Calculations on HfLaO (Pmma) with PET-MAD, harmonic, at constant volume, on a structure that the potential relaxed and DFT didn't yield a constant-volume heat capacity CV at 298 K (MLIP, harmonic approximation) of 69.9 J/(mol K).
Calculations on ordered Hf₀.₂₅Ti₀.₇₅N (Cmmm) with a learned potential, harmonic, at constant volume, without any electrons' part, on a structure that the potential relaxed and DFT didn't yield a constant-volume heat capacity CV at 298 K (MLIP, harmonic approximation) of 37.0 J/(mol K).
With PET-MAD, harmonic, at constant volume, on a structure that the potential relaxed and DFT didn't, we obtain for SnCuW₂ (P3) a constant-volume heat capacity CV at 298 K (MLIP, harmonic approximation) of 95.6 J/(mol K).
Calculations on ZnHfSi₂ (P4/nmm) with a learned potential, harmonic, at constant volume, without any electrons' part, on a structure that the potential relaxed and DFT didn't yield a constant-volume heat capacity CV at 298 K (MLIP, harmonic approximation) of 90.4 J/(mol K).